Calculated properties

Within r²SCAN, BaAu4Sn4 (C2/m) is found to have a real permittivity ε′ at 633 nm of -8.9 and an absorptive part ε2 of the complex permittivity for 633 nm light of 18.